Computed values

1. AgCuZrMg (F-43m): SevenNet-0 (machine-learned potential) unit cell volume 286.7 Å³, number of atoms in the cell 16, volume per atom 17.92 Å³